Ta₀.₅₄Ti₀.₃₆Bi₀.₁O₂.₂₂ glass | r²SCAN+rVV10 (remark: a learned potential made the glass; this method failed its lab check; its conductivities tend to be low) | kAF (T = 600 K) 0.921 W m-1 K-1
Ca₂Ge₇O₁₆ in P-4b2, no. 117, Sb_{Ge}, site 8i at 0.07 0.19 0.49, in the growth that favours it most | r²SCAN with HSE06 band edges (remark: further charges may be stable) | formation energy (EF = Eg/2) 0.31 eV